DFT results

At the BLYP+SOC level, UPtSn(10-10) (space group No. 189) (12.6 Å thick film) (remark: doubtful: it includes the strain energy of another functional's geometry) shows a surface formation energy of 0.61 J m⁻².

According to r2SCAN, Mg5Pd2 (space group No. 194) has a small-sphere absorption in water over the 400–700 nm range of 20 μm²/μm³ and a small-sphere absorption in water over the 700–1350 nm range of 3.0 μm²/μm³.

At the r2SCAN level, the (001) surface of SrMn2As2 (space group I4/mmm) (remark: may be polar) shows a surface formation energy of 1.25 J m⁻².

According to r2SCAN+U, ZnMn2(PO4)2·H2O (space group P21/c) has a P 3p orbital occupancy per atom of 1.0, a centre of gravity of the occupied P 3p states with respect to the top of the valence band of -6.09 eV, an O 2p orbital occupancy per atom of 5.1 and a centre of gravity of the occupied O 2p states with respect to the top of the valence band of -4.09 eV.

At the MEAM (force field) level, MnCoNi10 (space group No. 12) shows a B0 of 187 GPa.

According to r2SCAN, Ca5RhAg4 (space group No. 123) has a shear modulus G of 19.6 GPa, a Young's modulus (Y) of 51.3 GPa, a Poisson coefficient of 0.31, a crystal density of 5.13 g/cc, a B of 45.2 GPa and a universal elastic anisotropy index of 0.26.

According to r2SCAN+U, AgCrMo2O8 (space group No. 164) has a TCW of -12 K.

According to PBEsol, AuNbN2 (space group No. 166) has a shear modulus (VRH average) of 70.44 GPa, a VRH Young's modulus of 190.6 GPa, an elastic stiffness coefficient c11 of 343.8 GPa, an elastic stiffness coefficient c12 of 102.3 GPa, an elastic stiffness coefficient c13 of 143.4 GPa and an elastic stiffness coefficient c33 of 526.0 GPa.

At the HSE06 level, MgTiZnPt (space group F-43m) shows a calculated band gap of 0.00 eV.

At the r2SCAN level, SrCaO2 (space group R-3m) (at 600 K) shows a κ_lat (a axis) of 4.0 W/(m·K), a phonon thermal conductivity along b of 4.0 W/(m·K) and a lattice thermal conductivity along the c axis of 4.0 W/(m·K).

At the r2SCAN+U shifted to the HSE06 gap level, Sr2TiVO6 (space group No. 12) shows a long-wavelength index of refraction of 2.33, a clamped-ion dielectric permittivity ε(∞) of 5.42, a real part of the complex refractive index at 589 nm of 2.56, an absorption threshold for vertical transitions at α = 1 μm⁻¹ of 2.39 eV, a calculated onset–gap separation (E_onset − E_gap) of 0.66 eV and an absorption threshold for vertical transitions at α = 10 μm⁻¹ of 2.49 eV.

According to r2SCAN, Be2Al4GeSiN8(2-30) (space group No. 1) (remark: may be polar) has a surface formation energy of 2.29 J m⁻².

At the r2SCAN level, Ba3Co(CN)3 (space group No. 176) (at T = 300 K) shows a median mean free path (MFP) of heat-conducting phonons of 39 nm, a median vg of heat-carrying phonons of 1.9 km s⁻¹ and a median lifetime of heat-carrying phonons of 16 ps.

According to r2SCAN, Ca7RhN6 (space group No. 72) has a single-crystal elastic constant C44 of 42.7 GPa, a single-crystal elastic constant C55 of 35.6 GPa and a single-crystal elastic constant C66 of 49.5 GPa.

At the r2SCAN+U level, Rb3Co2PaO6 (space group No. 12) shows an energy above the ground-state hull of 101 meV per atom, a crystal density of 6.39 g/cc and an E_form (SOC) of -2.119 eV per atom.

At the r2SCAN+rVV10 with HSE06 band edges level, Bi2Se3 monolayer contacted by Y(0001) (remark: the sheet didn't stay whole; this method failed a lab check: a barrier's change between two contacts, against spectra) shows a Schottky barrier height for holes of 1.645 eV.

According to r2SCAN, MnRh3 (space group No. 221) has a heat of formation of -0.22 eV per atom.

According to r2SCAN, Cs6Hg2Cl (space group No. 14) has a heat of formation of -0.57 eV per atom.

Measurements on Sr3SiO5 (P4/ncc) find a refractive index of 1.785 (at 589 nm, least principal value). At the SG4 level, Sr3SiO5 (space group No. 140) shows a ⟨ε∞⟩ of 3.538, a long-wavelength refractive index n∞ averaged over polarisation directions of 1.881 and a birefringence n∥ − n⊥ relative to the optic axis of -0.002.

At the r2SCAN level, NbMoPt14 (space group No. 123) shows an imaginary dielectric function ε2 (interband only) at 3 eV of 18 and an imaginary dielectric function ε2 (interband only) at 5 eV of 6.1.

At the PET-MAD-S 1.6 (machine-learned potential) level, TiV2 (space group No. 139) (remark: without LO-TO splitting) shows a top zone-centre optical mode of 236 1/cm.

According to r2SCAN, vysotskite (PdS) has a B0 of 124 GPa.

At the r2SCAN+SOC level, c-Zr3N4 (space group No. 220) (remark: The undoped crystal's own electrons and holes change the coefficient by 10 μV/K or more up to 10¹⁸ per cm³ at 900 K, and the second set's often at heavier doping and lower temperature too. Those values hang on the gap, and on giving electrons and holes the same relaxation time. r2SCAN usually makes a gap too narrow. HSE06 gives these bands a gap of 1.53 eV) shows an undoped thermopower S at 600 K with relaxation time inversely proportional to the DOS of -661 μV/K and an undoped thermopower S at 900 K with relaxation time inversely proportional to the DOS of -467 μV/K.

According to r2SCAN, Sc5Si3 (space group No. 193) has a superconducting Tc (mu* = 0.10) of 0.00 K and a superconducting Tc (mu* = 0.16) of 0.00 K.